Simulation summary

orthorhombic Mg$_2$InN (Cmcm, no. 63) was studied in PET-MAD-S 1.6 (machine-learned potential), where its conventional cell volume (Z = 4) equals 270.2 Å³.

Within BLYP, ErPO4 (I41/amd) is found to have a cell volume V of 294.7 Å³ and a number of formula units Z of 4.